crystal & symmetry & functional & remark & result \\
\hline
Ge₃N₄ & #159 & DFT (LDA) & - & unit-cell volume 340.8 Å³; number of atoms in the cell 28 \\
BaPtTlSn2 & Imm2 & vdW-DF3-opt1 & - & unit-cell volume 273.4 Å³; number of atoms in the cell 10; volume per atom 27.34 Å³ \\
RbAsSe3 & Immm & DFT (r2SCAN) & - & unit-cell volume (Z = 4) 658.6 Å³; volume per atom 32.93 Å³ \\
AgSBr & #12 & r2SCAN+rVV10 & - & unit-cell volume (Z = 4) 286.4 Å³ \\
half-Heusler TiNiSn & - & SCAN & - & unit-cell volume 202.8 Å³; number of atoms in the cell 12; volume per atom 16.90 Å³ \\
LiLuTe₂ & #164 & PET-MAD-S 1.6 (machine-learned potential) & - & unit-cell volume (Z = 1) 109.6 Å³ \\
Ru₄FeGa₅ & #123 & PET-OMat-S (machine-learned potential) & - & unit-cell volume 137.2 Å³; number of atoms in the cell 10; volume per atom 13.72 Å³ \\
AgAl & #59 & EAM (force field) & - & unit-cell volume 67.56 Å³; number of atoms in the cell 4 \\
AlNi & P3m1 & PET-OMat-S (machine-learned potential) & - & unit-cell volume (6 atoms) 76.65 Å³; volume per atom 12.78 Å³ \\
CdMg2ZnTe4 & Pm & DFT (PBEsol) & - & unit-cell volume (8 atoms) 257.3 Å³; volume per atom 32.16 Å³ \\
ZrMo₃Fe₃Ge₆ & #35 & DFT (PBE) & not the ground state & unit-cell volume 403.2 Å³; number of formula units Z 2 \\
HfSSe & #10 & DFT (LDA) & - & unit-cell volume 131.9 Å³; number of atoms in the cell 6; volume per atom 21.98 Å³ \\
CsPbBO₃ & #198 & hybrid DFT (HSE06) & - & unit-cell volume (Z = 4) 524.9 Å³ \\
Sr₂Pd₂In & #15 & DFT (LDA) & - & unit-cell volume (Z = 4) 478.7 Å³ \\
Ni₂Al₃ & #139 & WC & - & unit-cell volume (Z = 2) 125.0 Å³ \\
AlTe & #225 & DFT (PBEsol) & - & unit-cell volume 193.8 Å³; number of atoms in the cell 8 \\
TlCu₂S₂ & #139 & DFT (PBE) & - & unit-cell volume 198.0 Å³; number of atoms in the cell 10 \\
GaAlNSb & R3m & DFT (LDA) & - & unit-cell volume (hexagonal axes) 213.4 Å³; number of atoms in the cell 12 \\
Sc₂InY₃Al₆N₁₂ & #157 & PET-OMAD-S+D3(BJ) (machine-learned potential) & - & unit-cell volume 311.8 Å³; number of atoms in the cell 24 \\
CaAgIn₄ & #63 & DFT (r2SCAN) & - & unit-cell volume 594.5 Å³; number of atoms in the cell 24 \\
Ga₄SnSb₂Te & #42 & DFT (r2SCAN) & - & unit-cell volume (96 atoms) 2824 Å³; volume per atom 29.41 Å³ \\
Zn₃F₇ & #47 & DFT (PBEsol) & - & unit-cell volume (Z = 1) 134.2 Å³ \\
ordered TiTe₀.₇₅Se₀.₂₅ & #5 & DFT (r2SCAN) & - & unit-cell volume (16 atoms) 323.7 Å³ \\
VCo₂Al & #123 & MACE-MPA-0 (machine-learned potential) & - & unit-cell volume (16 atoms) 190.0 Å³ \\
Ta₂PdAuAl₂ & #12 & AM05 & - & unit-cell volume (Z = 2) 187.0 Å³ \\
ZrSiO₄ & #216 & PET-MAD-S 1.6 (machine-learned potential) & - & unit-cell volume (Z = 4) 556.2 Å³ \\
BaPb2Cl6 & P321 & vdW-DF-cx & - & unit-cell volume (9 atoms) 243.4 Å³ \\
Ga6As5N & P31m & DFT (PBEsol) & - & unit-cell volume 243.3 Å³; number of atoms in the cell 12 \\
W₃Fe & #166 & DFT (PBEsol) & - & unit-cell volume (hexagonal axes) 176.5 Å³; number of atoms in the cell 12 \\
hexagonal YAlO₃ & - & optB88-vdW & - & unit-cell volume 118.9 Å³; number of formula units Z 2 \\
NbSe4 & P4/mcc & DFT (PBEsol) & - & unit-cell volume 220.1 Å³; number of formula units Z 2 \\
half-Heusler HfRhAs & F-43m & DFT (PBEsol) & - & unit-cell volume 217.4 Å³; number of formula units Z 4; volume per atom 18.11 Å³ \\